Computed values

NaRuP2O7 (C2, No. 5) by HSE06 -> maximum magnitude of the atomic-sphere moment μ(Ru) 0.65 μB
Bi5Al3Br12 (R-3c, No. 167) by r2SCAN+rVV10 shifted to the HSE06 gap -> n(E ⊥ c) at 589 nm 2.67, refractive index at 589 nm for light polarized along c 3.15
scheelite-type CaSeO4, Y(Ca), in equilibrium with the phases into which the crystal would decompose by r2SCAN with HSE06 band edges (remark: further charges may be stable) -> energy of defect formation with the Fermi level at the gap centre 0.31 eV
CuAl5Te8 (C2, No. 5), at 300 K by r2SCAN+rVV10 -> cubic anharmonicity of the forces at classical thermal amplitudes as a percentage of the harmonic term 18, 4ph percentage of the scattering rate of heat-carrying modes 9, 100 × κC/(κP + κC) 1